| Crystal | Space group | Case | Functional | Remark | Result | measured |
|---|---|---|---|---|---|---|
| Nb2V4Sn3C3 | C2/c | - | r2SCAN | - | Vzz at the Nb nucleus 2.10 ×10²¹ V/m²; EFG asymmetry (Nb) 0.12; magnitude of the Nb quadrupole coupling constant 16.3 MHz; highest NQR transition frequency for Nb 2.71 MHz | - |
| TmP5 | P21/m | electrons | r2SCAN with spin–orbit coupling | The undoped crystal's own electrons and holes change the coefficient by 10 μV/K or more up to 10¹⁹ per cm³ at 600 K and up to 10¹⁹ at 900 K, and the second set's often at heavier doping and lower temperature too. Those values hang on the gap, and on giving electrons and holes the same relaxation time. r2SCAN usually makes a gap too narrow. In the DFT code and without spin-orbit coupling, HSE06 gives these bands a gap of 0.69 eV | Seebeck coefficient at 900 K and a carrier concentration of 1e+18 cm⁻³ -129 μV/K; Seebeck coefficient at 900 K and a carrier concentration of 1e+19 cm⁻³ -203 μV/K; Seebeck coefficient at 900 K and a carrier concentration of 1e+20 cm⁻³ -185 μV/K; Seebeck coefficient at 900 K and a carrier concentration of 1e+21 cm⁻³ -64 μV/K | - |
| 15R-silicon carbide | - | hydrogen interstitial, under the most favorable growth conditions for the defect | r2SCAN with HSE06 band edges | - | formation energy (EF = Eg/2) 2.75 eV | - |
| V5O12 | P1 | - | r2SCAN+U | - | μ0M 0.062 T | - |
| Tl4SeCl2 | I-42d | - | r2SCAN+rVV10 | - | average net Bader charge per Tl atom 0.60 e; average net Bader charge per Se atom -0.94 e; average net Bader charge per Cl atom -0.73 e | - |
| HfSn2GeO8 | Cmm2 | - | r2SCAN+D3(BJ) | - | lowest zone-center optical phonon frequency (negative if imaginary) 97.42 cm⁻¹; mean clamped-ion dielectric constant 4.173; long-wavelength refractive index n∞ averaged over polarisation directions 2.043 | - |
| ZnBeS2 (010) surface | Pna21 | - | r2SCAN | - | specific surface energy 0.55 J m⁻² | - |
| LaIn4 | Imma | - | r2SCAN | - | DOS at the Fermi level 0.43 per eV per atom | - |
| La4Sn2Bi | I-42d | - | r2SCAN | - | Vzz at the La nucleus -5.24 ×10²¹ V/m²; EFG asymmetry (La) 0.24; magnitude of the La quadrupole coupling constant 26.1 MHz; highest NQR transition frequency for La 5.56 MHz; Vzz at the Sn nucleus 5.28 ×10²¹ V/m²; EFG asymmetry (Sn) 0.58 | - |
| Rh2IrGe4 | C2/m | 193Ir Mössbauer spectrum | r2SCAN | - | Ir IS vs. Ir metal 0.08 mm/s | - |
| nickel monosilicide | P21/c | - | SOGGA | - | calculated band gap 0.00 eV | NiSi (Pnma): band gap = 0 eV (metallic, no gap) |
| BaSbO(BO3) | Pnma | - | r2SCAN | - | elastic modulus c44 11.2 GPa; elastic modulus c55 30.3 GPa; elastic modulus c66 20.3 GPa | - |
| Tb2Ti3Ge4 | Pnma | - | r2SCAN | - | shortest Ti–Ge distance 2.59 Å; shortest Ge–Ge bond length 2.66 Å; shortest Tb–Ge distance 2.85 Å | - |
| NiPt6Ga | P4/mmm | - | r2SCAN | - | shortest Ni–Pt distance 2.73 Å; shortest Pt–Pt bond length 2.73 Å; shortest Pt–Ga distance 2.75 Å | - |
| YAt2Br | C2/m | - | HSE06 | - | calculated band gap 3.10 eV | - |
| SrCrF6 | R-3 | - | r2SCAN+U | - | mh* (ab plane) 10 m0; c-axis hole mass mh,c 16 m0 | - |